Computed values

At the GGA-PBEsol level, ZnCd3Hg2S4Se2 in P1, no. 1 shows a mixing enthalpy with respect to P1 Cd3Hg3S4Se2 and P1 Zn3Cd3S4Se2 of -5.438 meV/atom.